Calculated properties

compound, space group, case, theory, remark, result
Sn₂ZrSe₄Te₂, P3̄m1, -, rev-vdW-DF2, -, formation energy per atom -0.57 eV/atom
Tl₂PbHfSe₄, C2/c, -, r2SCAN+rVV10, -, electron effective mass at 13° from [101̄] 0.23 m_e; electron effective mass along b 0.31 m_e; electron effective mass at 32° from [101] 0.45 m_e
Ag2In2Se3S, C2, electrons, HSE06+SOC, -, thermopower S with 1e+18 carriers/cm³ at 900 K -381 uV/K; thermopower S with 1e+19 carriers/cm³ at 900 K -196 uV/K; thermopower S with 1e+20 carriers/cm³ at 900 K -69 uV/K
YGaMoO₆, P3̄1c, -, DFT (r2SCAN), -, V/N 12.1 Å³ per atom
V₄C₃S, P6₃/mmc, -, DFT (r2SCAN), -, partial DOS of V 3d states at EF per eV and V atom 0.65; partial DOS of C 2p states at EF per eV and C atom 0.053; partial DOS of S 3p states at EF per eV and S atom 0.13
Cu₂Au₈Ga, C2/m, -, DFT (r2SCAN), -, computed band gap including spin-orbit coupling 0.00 eV
NH₄PO₃-II, -, -, r2SCAN+rVV10, -, electron effective mass along b 0.51 m_e; electron effective mass along c 0.52 m_e; electron effective mass along a 0.52 m_e
CaTi₂O₅, Pmmn, -, DFT (r2SCAN), -, formation energy per atom -3.38 eV/atom
BaSrZnTe₃, Pnma, -, r2SCAN+rVV10, -, effective mass of electrons 0.41 m_e
amorphous Al76La24 oxide, -, -, DFT (r2SCAN), a learned potential made the glass, total dielectric constant (electronic + ionic) 12.704
Ga3O3(PO4), R3m, -, DFT (r2SCAN), -, density of states effective mass for electrons 0.36 m_e; 300 K effective density of conduction-band states NC 5.4e+18 per cm³; energy separation to the next conduction band 4.04 eV; hole effective mass 3.5 m_e; effective hole mass for density of states calculations 8.9 m_e; effective DOS Nv (T = 300 K) 6.7e+20 per cm³
ScTa₂Al₄, I4/mmm, -, DFT (r2SCAN), "metallic, and in good metals electrons carry most of the heat", Wiedemann–Franz electronic thermal conductivity at 300 K 37 W/mK; B/G ratio 1.46; longitudinal sound velocity vL 6.05 km/s; speed of sound (transverse waves) 3.62 km/s; mean sound velocity vm 4.01 km/s; Debye characteristic temperature 458 K; minimal lattice thermal conductivity (k_min) 1.1 W/mK
CsCl-type RhIn, Pm3̄m, +1.6% (110) biaxial strain, DFT (r2SCAN), -, softest optical mode frequency at q = 0 (negative if unstable) 151.3 cm⁻¹
Sc5Si2Sb, Fmmm, "Lu substituting for Sc (4-fold site), 1 in 20", hybrid DFT (HSE06), -, density of electronic states g(E) within roughly 0.4 eV on either side of the Fermi level 0.828 states/eV per atom
ordered Hf₀.₅Ti₀.₅Ru, P4/mmm, -, DFT (r2SCAN), -, F adsorption energy (r2SCAN) -2.20 eV
calcium pyroantimonate, Imma, -, Boltzmann equation in the hybrid HSE06, -, "wave-like tunneling fraction of κL at 300 K from the Boltzmann transport equation with HSE06 23.92 %; ratio of maximum to minimum directional lattice thermal conductivity at 300 K from the Boltzmann transport equation with HSE06 1.36; smallest principal value of the HSE06 BTE lattice thermal conductivity tensor at 300 K 2.41 W/mK; mean relative phonon linewidth at 300 K (BTE, HSE06) 4.82 %; directionally averaged HSE06 κL at 300 K 2.8 W/mK"
PbMg₂Se₂Te, P3m1, -, DFT (PBEsol), -, computed smallest direct gap 1.300 eV
magnesium chromate, Cmcm, antisite chromium on the magnesium sublattice (Cr_Mg), r2SCAN with HSE06 band edges, -, (2+/+) double donor level above the valence band 0.55 eV; (2+/+) double donor level below the conduction band 3.24 eV; (+/0) donor level above the valence band 2.92 eV; (+/0) donor level below the conduction band 0.87 eV
ordered Mg₀.₇₅Cd₀.₂₅Se, P4̄3m, -, DFT (r2SCAN), -, fixed-lattice el-ph contribution to dE_g/dT at 300 K -0.71 meV/K; band gap ZPR at fixed lattice parameters -125 meV; explicit electron-phonon contribution to the Eg shift at 300 K (zero-point plus thermal) -280 meV
aluminum monotelluride, P6₃/mmc, "temperature: 600, bands: hse06, carriers: holes, doping: 19", r2SCAN's bands fitted to HSE06's (with spin-orbit coupling), -, "HSE06 band gap of the underlying bands, including spin–orbit coupling 1.03 eV"
2H-WTe2, P63/mmc, -, r2SCAN+rVV10, -, total magnetic moment per atom 0.00 Bohr magnetons per atom
BaCa2Au2, Cmc21, -, DFT (r2SCAN), -, per-atom electron population of the occupied Ba(5p) states 6.0; band center ε_5p − EF of occupied Ba states -14.35 eV; per-atom electron population of the occupied Au(5d) states 9.9; band center ε_5d − EF of occupied Au states -4.75 eV
CaAs₂O₆, P3̄1m, nitrogen-on-oxygen substitution (N_O), r2SCAN with HSE06 band edges, -, "ZPL (h⁺ capture at q = -1) 3.14 eV; lattice reorganization energy λ (h⁺ capture, initial q = -1) 1.24 eV; mean phonon energy ħω for hole capture at q = -1 66 meV; HR factor S, lower limit (h⁺ capture, charge state -1) 18.9; classical activation energy for non-radiative capture of a hole by the defect with charge -1 0.73 eV; peak emission energy Eem for hole capture at charge -1 (if radiative) 1.90 eV"
NbCu3, Pmmn, -, DFT (r2SCAN), -, elastic stiffness constant C11 311 GPa; elastic stiffness constant C12 135 GPa; elastic stiffness constant C13 91.1 GPa; elastic stiffness constant C22 222 GPa; elastic stiffness constant C23 177 GPa; elastic stiffness constant C33 281 GPa
WPt₅, Cmmm, -, DFT (r2SCAN), -, DOS at the Fermi level 0.83 per eV per atom
Cd2ZnTeO6, R3, -, DFT (r2SCAN), -, E_hull 41 meV/atom; cohesive energy 3.63 eV/atom; calculated density 7.24 g/cm3; formation enthalpy with spin-orbit coupling -1.325 eV/atom
Ca2Mg3Cd, P63/mmc, -, DFT (r2SCAN), -, width of the hyperbolic region 0.00 eV; average interband ε₂ between 800 and 2500 nm 44
InGaAl2N4, R-3m, -3% uniaxial strain along [0001], DFT (PBEsol), -, V/N 9.4 Å³ per atom
Cr₅As₄, I4/m, -, DFT (r2SCAN), -, formation energy per atom -0.27 eV/atom
ZrTaPt, P4/nmm, -, EAM (force field), doubtful: it relaxed to a cell whose proportions differ from the given one's by over 8%, bulk modulus B0 153 GPa
BaCaGe, Pnma, -, r2SCAN+SOC, "The undoped crystal's own electrons and holes change the coefficient by 10 μV/K or more up to 10¹⁹ per cm³ at 600 K and up to 10²⁰ at 900 K, and the second set's often at heavier doping and lower temperature too. Those values, of which some even have their sign reversed, hang on the gap, and on giving electrons and holes the same relaxation time. r2SCAN usually makes a gap too narrow. HSE06 gives these bands a gap of 0.68 eV", intrinsic Seebeck coefficient at 300 K with DOS scattering -770 uV/K; intrinsic Seebeck coefficient at 600 K with DOS scattering -402 uV/K; intrinsic Seebeck coefficient at 900 K with DOS scattering -271 uV/K
Tl₂CuPdCl₆, I4/mmm, -, DFT (r2SCAN), -, density of states at the Fermi level with spin-orbit coupling 0.15 per eV per atom